DFT-r2SCAN predicts that Ca2NbO3N (space group Cmc21) has a hydrostatic bulk modulus of 107 GPa.
DFT-HSE06 gives Cd2Al (space group P-62m) a lowest optical phonon at the zone centre (negative if imaginary) of 20.95 cm⁻¹.
r2SCAN+rVV10 with HSE06 band edges predicts that Te on Sb's site in LaSbS2Br2 (space group P21/c) (site 4e at 0.23 0.05 0.96) has an emission width at 300 K (hole capture at charge 0) of 0.50 eV.
DFT-r2SCAN predicts that Sn2Pt6B (space group C2/m) has a permittivity at 633 nm (ε1) of 6.6 and a permittivity at 633 nm (ε2) of 23.
DFT-r2SCAN predicts that Ga3AgTi5 (space group P6_3/mcm) has a states at the Fermi level per eV per atom of its element (Ti 3d) of 1.00, a states at the Fermi level per eV per atom of its element (Ag 4d) of 0.055, a states at the Fermi level per eV per atom of its element (Ga 4s) of 0.008 and a states at the Fermi level per eV per atom of its element (Ga 4p) of 0.12.
r2SCAN + SOC predicts that TaS3 (space group P2_1/m) (remark: The undoped crystal's own electrons and holes change the coefficient by 10 μV/K or more up to 10¹⁹ per cm³ at 300 K, up to 10²⁰ at 600 K and up to 10²⁰ at 900 K, and the second set's often at heavier doping and lower temperature too. Those values, of which some even have their sign reversed, hang on the gap, and on giving electrons and holes the same relaxation time. r2SCAN usually makes a gap too narrow. HSE06 gives these bands a gap of 0.49 eV) has a undoped Seebeck coefficient (third, 300 K) of -122 μV/K, a undoped Seebeck coefficient (third, 600 K) of -53 μV/K and a undoped Seebeck coefficient (third, 900 K) of -24 μV/K.
DFT-r2SCAN gives AlCo2W3 (space group P2) a density of 14.21 g/cm³, an energy above competing phases of 61 meV/atom, a cohesive energy of 6.28 eV/atom and a states at Fermi level of 0.46 per eV per atom.
BEEF-vdW predicts that NiV5 (space group P2/m) has a density of states within about 0.2 eV of the Fermi level of 1.317 states/eV per atom.
PET-OMat-S (machine-learned potential) gives Zn5CaSe2Te4 (space group P3m1) (remark: without LO-TO splitting) a highest zone-center phonon frequency of 246 cm⁻¹.
DFT (LDA) gives the (010) surface plane of Li2TeS3 (space group P2_1/c) (5.7 Å thick film) (remark: doubtful: it includes the strain energy of another functional's geometry) a surface energy of 0.68 J/m².
DFT-PBEsol gives Ga2Zr (space group Cmcm) (remark: without LO-TO splitting) a highest zone-center phonon frequency of 252 cm⁻¹.
DFT-PBEsol gives Sn2Pb2MgSe5 (space group Imm2) a lowest optical phonon at the zone centre (negative if imaginary) of -34.03 cm⁻¹.
r2SCAN+rVV10, against HSE06's band edges gives S on Cl's site in C6H4B2N2SeCl6 (space group C2/c) a defect's donor level, below the conduction-band bottom of 1.62 eV, a defect's acceptor level, above the valence-band top of 1.92 eV and a defect's deepest level, from the nearer band edge of 0.99 eV.
DFT-r2SCAN gives a substitutional Sn impurity at the Hf site in TaHf2Ca3N6 (space group C2/m) (site fraction 1/6) (remark: doubtful) a substitution energy of 5.57 eV.
r2SCAN+U gives VSrO3 (space group P2_1/m) an energy above hull of 24 meV/atom and a density of 4.09 g/cm³.
DFT-HSE06 gives the (10-10) surface plane of PtScY (space group P-62m) (18.3 Å thick film) a density of states within about 0.2 eV of the Fermi level of 0.782 states/eV per atom.
DFT-r2SCAN predicts that Sn14In4Fe14Mn4Sc3 (space group Cmmm) has a density of 7.97 g/cm³, an energy above competing phases of 26 meV/atom, a cohesive energy of 3.83 eV/atom and a states at Fermi level of 0.41 per eV per atom.
DFT-PBEsol predicts that CuZnCaGe2 (space group I-4m2) has a resistivity times mean free path, ρλ (in the basal plane) of 17.32 10⁻¹⁶ Ω m², a resistivity times mean free path, ρλ (along c) of 23.94 10⁻¹⁶ Ω m², a Poisson's ratio (Hill average) of 0.254, a longitudinal speed of sound in a polycrystal of 4.869 km/s, a transverse speed of sound in a polycrystal of 2.795 km/s and an elastic Debye temperature of 355.2 K.
r2SCAN+rVV10 gives HfMn2Tl3Se6 (space group C2/m) a mean Bader charge (Tl) of 0.55 e, a mean Bader charge (Mn) of 1.20 e, a mean Bader charge (Hf) of 2.10 e and a mean Bader charge (Se) of -1.02 e.
DFT-r2SCAN predicts that Ir3CoFe (space group R3m) has a site moments (Fe) of 3.05 μB and a site moments (Co) of -2.04 μB.
r2SCAN+rVV10 predicts that ThPbTl2S4 (space group P2/m) has an electrons per atom (filled shells, Tl 6s) of 1.9, a band centre from the valence band top (filled shells, Tl 6s) of -4.58 eV, an electrons per atom (filled shells, Tl 6p) of 0.9, an electrons per atom (filled shells, Pb 6s) of 1.9, a band centre from the valence band top (filled shells, Pb 6s) of -6.84 eV and an electrons per atom (filled shells, Pb 6p) of 1.5.
DFT-r2SCAN gives CuCaSrAs2 (space group Cmc2_1) an electrons per atom (filled shells, Cu 3d) of 9.7, a band centre from the Fermi level (filled shells, Cu 3d) of -2.57 eV, an electrons per atom (filled shells, As 4s) of 1.8, a band centre from the Fermi level (filled shells, As 4s) of -10.06 eV, an electrons per atom (filled shells, As 4p) of 4.6 and a band centre from the Fermi level (filled shells, As 4p) of -1.81 eV.
r2SCAN and HSE06 predicts that Ti4CdCu3O12 (space group Im-3) has a strongest infrared line of 113 cm-1, a strongest infrared line's intensity of 8713 km/mol, a total infrared intensity of 37124 km/mol and a highest polar longitudinal frequency of 778 cm-1.
r2SCAN+rVV10 predicts that NiAl(111) on a rhombohedral InSe(0001) substrate has a shortest distance across of 2.28 Å and an interface dipole of 0.04 eV.
r2SCAN with HSE06 band edges gives a substitutional Sb impurity at the Zn site in zincite (ZnO) (growth conditions most conducive to defect formation) (remark: further charges may be stable) a formation energy with Fermi level in mid gap of 0.58 eV.
DFT-r2SCAN predicts that the (100) surface plane of Ga5Y3 (space group Pnma) (Ga termination above Y) has a tensile surface stress averaged over directions of 1.1 N/m.
r2SCAN+rVV10 gives PbSnTe2 (space group R-3m) a calculated least direct gap of 0.53 eV.
r2SCAN with HSE06 band edges gives a vacancy on the Zn sublattice in Ga3ZnON3 (space group P1) (lattice site 1a (0.16 0.82 0.25), host decomposition products as atomic reservoirs) a formation energy with Fermi level in mid gap of 4.18 eV.
r2SCAN+rVV10 gives inverse perovskite InLa3O a mean Bader charge (La) of 1.09 e, a mean Bader charge (In) of -1.80 e and a mean Bader charge (O) of -1.48 e.
DFT-r2SCAN gives ZrTi4Rh5 (space group P4/mmm) a mean interband ε2 from 800 to 2500 nm of 38.
PET-OMat-S (machine-learned potential) predicts that LuInGa2N4 (space group P3m1) has a lowest optical phonon at the zone centre (negative if imaginary) of 53.78 cm⁻¹, a mean lattice thermal conductivity at 300 K of 30.63 W/(m K), a lattice thermal conductivity across the c axis at 300 K of 38.31 W/(m K), a lattice thermal conductivity along the c axis at 300 K of 15.29 W/(m K) and a mean lattice thermal conductivity at 300 K with a single isotope of each element of 31.34 W/(m K).
r2SCAN+rVV10 gives AuCN (space group P6mm) a formation energy of 0.38 eV per atom.